Calculated properties

According to HSE06, a S-site vacancy (V_S) in Ag2 Ge1 Hg1 S3 Se1 (space group Cm, #8) (on the 4b lattice site at 0.37, 0.28, 0.25) (remark: further charges may be stable) has a (2+/0) thermodynamic transition level above the valence band edge of 0.59 eV and a (2+/0) thermodynamic transition level below the conduction band edge of 0.46 eV. At the r²SCAN+rVV10 shifted to the HSE06 gap level, Cu2SnI4 (space group C2/m) shows a refractive index n at 589 nm for polarisation normal to (100) of 2.56, a refractive index n_b at 589 nm of 2.70 and a refractive index for 589 nm light polarised parallel to the c-axis of 2.76. At the HSE06 with spin–orbit coupling level, Na1 Si1 (space group C2/c, #15) shows an intrinsic electrical conductivity divided by the relaxation time at 900 K of 0.00060 ×10¹⁸ per Ω m s. At the r²SCAN+rVV10 level, AlN (10-10) on top of MgF2 (110) shows a W_sep of 1.60 J m⁻², a shortest interfacial contact distance of 1.79 Å and a dipole potential step across the interface of -0.45 eV. According to r²SCAN, Ir2 La5 Pt1 (space group Cmcm, #63) has a lanthanum 5d density of states at the Fermi energy per eV per lanthanum atom of 0.68, a lanthanum 4f density of states at the Fermi energy per eV per lanthanum atom of 0.059, an iridium 5d density of states at the Fermi energy per eV per iridium atom of 0.094 and a platinum 5d density of states at the Fermi energy per eV per platinum atom of 0.060. According to r²SCAN+U, Cr1 O9 Sr3 Ti2 (space group C2/m, #12) has a 11 component of the elastic stiffness tensor in Voigt notation of 345 GPa, a 12 component of the elastic stiffness tensor in Voigt notation of 107 GPa, a 13 component of the elastic stiffness tensor in Voigt notation of 105 GPa, a 22 component of the elastic stiffness tensor in Voigt notation of 355 GPa, a 23 component of the elastic stiffness tensor in Voigt notation of 106 GPa and a 33 component of the elastic stiffness tensor in Voigt notation of 352 GPa. According to r²SCAN, Fe6 Ga1 V5 (space group Immm, #71) has an average Bader volume of V of 10.5 Å^3, an average Bader volume of Fe of 14.1 Å^3 and an average Bader volume of Ga of 14.4 Å^3. At the r²SCAN level, Cd8 Se1 Te7 (space group F-43m, #216) shows a powder SHG coefficient of 55.3 pm/V, a maximum SHG coefficient d for parallel pump and harmonic polarizations of 75.5 pm/V, an index of refraction (n) of 2.725 and a Miller's delta of 0.209 pm/V. According to r²SCAN+rVV10, Ca2 Cs1 K1 Sb2 (space group P4mm, #99) has a root mean square atomic displacement (Cs, ∥ c, 298 K) of 0.147 Å, a √⟨u_⊥c²⟩ of Cs at 298 K of 0.180 Å, a root mean square atomic displacement (K, ∥ c, 298 K) of 0.182 Å, a √⟨u_⊥c²⟩ of K at 298 K of 0.247 Å, a root mean square atomic displacement (Ca, ∥ c, 298 K) of 0.149 Å and a √⟨u_⊥c²⟩ of Ca at 298 K of 0.118 Å. According to r²SCAN, NiIrIn2 (space group P4/mmm) has a 11 component of the elastic stiffness tensor in Voigt notation of 238 GPa, a 12 component of the elastic stiffness tensor in Voigt notation of 114 GPa, a 13 component of the elastic stiffness tensor in Voigt notation of 146 GPa, a 33 component of the elastic stiffness tensor in Voigt notation of 185 GPa, a 44 component of the elastic stiffness tensor in Voigt notation of 79.1 GPa and a 66 component of the elastic stiffness tensor in Voigt notation of 72.1 GPa. According to r²SCAN, O6 Ru1 Sc1 Y1 (space group P-31c, #163) has a V/N of 13 Å³ per atom. According to r²SCAN, Au2 Ni1 Zn2 (space group C2/m, #12) has a nickel 3d density of states at the Fermi energy per eV per nickel atom of 0.70, a gold 5d density of states at the Fermi energy per eV per gold atom of 0.073 and a zinc 3d density of states at the Fermi energy per eV per zinc atom of 0.008.